InV₂Cl₆ (P3̄1m) by r²SCAN+U+rVV10 -> ΔE_hull 81 meV per atom, total DOS at the Fermi energy 0.04 per eV per atom, γ_bare 0.90 mJ/(mol K²), ρ_calc 3.38 g/cm3
TcRh₆Sn (P4/mmm) by DFT (r2SCAN) -> ΔE_hull 0.0 meV per atom, cohesion energy 5.49 eV atom⁻¹, total DOS at the Fermi energy 0.65 per eV per atom, γ_bare 12.32 mJ/(mol K²), ρ_calc 12 g/cm3, formation energy E_f calculated with spin–orbit coupling (SOC) -0.214 eV atom⁻¹
NiAu₄Sn₁₀ (R3̄m) by DFT (r2SCAN) -> ΔE_hull 65 meV per atom, cohesion energy 3.44 eV atom⁻¹, total DOS at the Fermi energy 0.42 per eV per atom, γ_bare 14.7 mJ/(mol K²), ρ_calc 9.30 g/cm3, formation energy E_f calculated with spin–orbit coupling (SOC) -0.049 eV atom⁻¹
NbRuRhGa (F4̄3m) by DFT (r2SCAN) -> ΔE_hull 102 meV per atom, cohesion energy 5.79 eV atom⁻¹, total DOS at the Fermi energy 0.63 per eV per atom, γ_bare 5.92 mJ/(mol K²), ρ_calc 10.29 g/cm3
LaCo₄Ga₈ (I4/mmm) by DFT (r2SCAN) -> ΔE_hull 76 meV per atom, cohesion energy 3.77 eV atom⁻¹, total DOS at the Fermi energy 0.52 per eV per atom, γ_bare 15.9 mJ/(mol K²), ρ_calc 7.97 g/cm3
vanadium diselenide (VSe₂) (P2₁/m) by r²SCAN+rVV10 -> ΔE_hull 12 meV per atom, cohesion energy 4.29 eV atom⁻¹, total DOS at the Fermi energy 0.28 per eV per atom, γ_bare 2.01 mJ/(mol K²), ρ_calc 5.57 g/cm3
MnRhSn₄ (I422) by DFT (r2SCAN) -> ΔE_hull 63 meV per atom, cohesion energy 3.78 eV atom⁻¹, total DOS at the Fermi energy 0.32 per eV per atom, γ_bare 4.50 mJ/(mol K²), ρ_calc 8.68 g/cm3, formation energy E_f calculated with spin–orbit coupling (SOC) -0.153 eV atom⁻¹
TiCoPtAl (F4̄3m) by DFT (r2SCAN) -> ΔE_hull 0.0 meV per atom, cohesion energy 5.55 eV atom⁻¹, total DOS at the Fermi energy 0.19 per eV per atom, γ_bare 1.76 mJ/(mol K²), ρ_calc 9.78 g/cm3, formation energy E_f calculated with spin–orbit coupling (SOC) -0.873 eV atom⁻¹
Sr3RhTiO7 (I4mm) by DFT (r2SCAN) -> ΔE_hull 13 meV per atom, cohesion energy 5.67 eV atom⁻¹, total DOS at the Fermi energy 0.18 per eV per atom, γ_bare 5.0 mJ/(mol K²), ρ_calc 5.61 g/cm3
SrRuB (P4/nmm) by r²SCAN+rVV10 -> ΔE_hull 4 meV per atom, cohesion energy 5.29 eV atom⁻¹, total DOS at the Fermi energy 0.58 per eV per atom, γ_bare 4.11 mJ/(mol K²), ρ_calc 4.69 g/cm3
Ti₂Ir (Cmcm) by DFT (r2SCAN) -> ΔE_hull 20 meV per atom, cohesion energy 6.26 eV atom⁻¹, total DOS at the Fermi energy 0.60 per eV per atom, γ_bare 4.23 mJ/(mol K²), ρ_calc 10.48 g/cm3, formation energy E_f calculated with spin–orbit coupling (SOC) -0.758 eV atom⁻¹
Ba₂Ca₃Al₃Ge₄ (P6̄2m) by DFT (r2SCAN) -> ΔE_hull 21 meV per atom, cohesion energy 3.65 eV atom⁻¹, total DOS at the Fermi energy 0.66 per eV per atom, γ_bare 18.6 mJ/(mol K²), ρ_calc 3.85 g/cm3
YSc₂MgCu₄ (R3̄m) by DFT (r2SCAN) -> ΔE_hull 52 meV per atom, cohesion energy 3.87 eV atom⁻¹, total DOS at the Fermi energy 0.60 per eV per atom, γ_bare 11.36 mJ/(mol K²), ρ_calc 5.38 g/cm3
ScMg₂CBi (P4/mmm) by DFT (r2SCAN) -> ΔE_hull 2 meV per atom, cohesion energy 3.88 eV atom⁻¹, total DOS at the Fermi energy 0.09 per eV per atom, γ_bare 1.10 mJ/(mol K²), ρ_calc 5.71 g/cm3, formation energy E_f calculated with spin–orbit coupling (SOC) -0.393 eV atom⁻¹
Ni₂SbSe₃ (R3̄m) by r²SCAN+rVV10 -> ΔE_hull 102 meV per atom, cohesion energy 3.70 eV atom⁻¹, total DOS at the Fermi energy 0.46 per eV per atom, γ_bare 6.48 mJ/(mol K²), ρ_calc 6.78 g/cm3, formation energy E_f calculated with spin–orbit coupling (SOC) -0.250 eV atom⁻¹
Sr₃In₂Sn₄ (C2/m) by DFT (r2SCAN) -> ΔE_hull 37 meV per atom, cohesion energy 3.17 eV atom⁻¹, total DOS at the Fermi energy 0.14 per eV per atom, γ_bare 2.97 mJ/(mol K²), ρ_calc 5.61 g/cm3, formation energy E_f calculated with spin–orbit coupling (SOC) -0.589 eV atom⁻¹
Sc2Pd5Sn (Pbam) by DFT (r2SCAN) -> ΔE_hull 47 meV per atom, cohesion energy 4.81 eV atom⁻¹, total DOS at the Fermi energy 0.60 per eV per atom, γ_bare 11.28 mJ/(mol K²), ρ_calc 9.22 g/cm3, formation energy E_f calculated with spin–orbit coupling (SOC) -0.826 eV atom⁻¹
CaY₂Ag₃In₃ (Amm2) by DFT (r2SCAN) -> ΔE_hull 10 meV per atom, cohesion energy 3.39 eV atom⁻¹, total DOS at the Fermi energy 0.48 per eV per atom, γ_bare 10.26 mJ/(mol K²), ρ_calc 6.99 g/cm3
Cu4SnSb (F-43m) by DFT (r2SCAN) -> ΔE_hull 167 meV per atom, cohesion energy 3.40 eV atom⁻¹, total DOS at the Fermi energy 0.28 per eV per atom, γ_bare 3.96 mJ/(mol K²), ρ_calc 8.77 g/cm3, formation energy E_f calculated with spin–orbit coupling (SOC) 0.165 eV atom⁻¹
Mo₂Fe₃B₂ (Cmmm) by DFT (r2SCAN) -> ΔE_hull 58 meV per atom, cohesion energy 5.64 eV atom⁻¹, total DOS at the Fermi energy 0.43 per eV per atom, γ_bare 7.14 mJ/(mol K²), ρ_calc 8.15 g/cm3
Co₃NiAl₄ (P4/mmm) by DFT (r2SCAN) -> ΔE_hull 5 meV per atom, cohesion energy 4.72 eV atom⁻¹, total DOS at the Fermi energy 0.29 per eV per atom, γ_bare 5.52 mJ/(mol K²), ρ_calc 6.20 g/cm3
Ca₂Sc₄As₃O₂ (I4/mmm) by DFT (r2SCAN) -> ΔE_hull 21 meV per atom, cohesion energy 5.22 eV atom⁻¹, total DOS at the Fermi energy 0.39 per eV per atom, γ_bare 10.0 mJ/(mol K²), ρ_calc 4.15 g/cm3
MnPd6Cu (Fm-3m) by DFT (r2SCAN) -> ΔE_hull 26 meV per atom, cohesion energy 4.17 eV atom⁻¹, total DOS at the Fermi energy 1.00 per eV per atom, γ_bare 18.80 mJ/(mol K²), ρ_calc 10.81 g/cm3
La₃Co₇Pd₂ (R3̄m) by DFT (r2SCAN) -> ΔE_hull 196 meV per atom, cohesion energy 4.52 eV atom⁻¹, total DOS at the Fermi energy 0.32 per eV per atom, γ_bare 8.9 mJ/(mol K²), ρ_calc 8.66 g/cm3
Rb4(O2)3 (Fdd2) by DFT (r2SCAN) -> ΔE_hull 0.0 meV per atom, cohesion energy 3.02 eV atom⁻¹, total DOS at the Fermi energy 0.41 per eV per atom, γ_bare 9.7 mJ/(mol K²), ρ_calc 3.64 g/cm3; vs measured: Rb4(O2)3 (I-43d): density = 3.53 g/cm³ (273 K)
LaRhPdAl₂ (P4/nmm) by DFT (r2SCAN) -> ΔE_hull 35 meV per atom, cohesion energy 5.07 eV atom⁻¹, total DOS at the Fermi energy 0.50 per eV per atom, γ_bare 5.85 mJ/(mol K²), ρ_calc 6.94 g/cm3
BaAlGe (P-6m2) by DFT (r2SCAN) -> ΔE_hull 0.0 meV per atom, cohesion energy 3.74 eV atom⁻¹, total DOS at the Fermi energy 0.46 per eV per atom, γ_bare 3.27 mJ/(mol K²), ρ_calc 4.61 g/cm3
Zr₆PTe₂ (P6̄2m) by DFT (r2SCAN) -> ΔE_hull 59 meV per atom, cohesion energy 5.52 eV atom⁻¹, total DOS at the Fermi energy 1.10 per eV per atom, γ_bare 23.31 mJ/(mol K²), ρ_calc 7.26 g/cm3, formation energy E_f calculated with spin–orbit coupling (SOC) -0.842 eV atom⁻¹
NiZn₂Si₂ (C2/m) by DFT (r2SCAN) -> ΔE_hull 115 meV per atom, cohesion energy 3.49 eV atom⁻¹, total DOS at the Fermi energy 0.23 per eV per atom, γ_bare 2.65 mJ/(mol K²), ρ_calc 5.84 g/cm3
NiIrCuGa (F4̄3m) by DFT (r2SCAN) -> ΔE_hull 26 meV per atom, cohesion energy 4.85 eV atom⁻¹, total DOS at the Fermi energy 0.42 per eV per atom, γ_bare 3.92 mJ/(mol K²), ρ_calc 12.79 g/cm3, formation energy E_f calculated with spin–orbit coupling (SOC) -0.219 eV atom⁻¹
SrCuAu₄Zn₂ (R3̄m) by DFT (r2SCAN) -> ΔE_hull 95 meV per atom, cohesion energy 3.14 eV atom⁻¹, total DOS at the Fermi energy 0.32 per eV per atom, γ_bare 6.08 mJ/(mol K²), ρ_calc 11.57 g/cm3, formation energy E_f calculated with spin–orbit coupling (SOC) -0.360 eV atom⁻¹
PrCuAl (P6̄2m) by DFT (r2SCAN) -> ΔE_hull 0.0 meV per atom, total DOS at the Fermi energy 0.63 per eV per atom, γ_bare 4.44 mJ/(mol K²), ρ_calc 6.14 g/cm3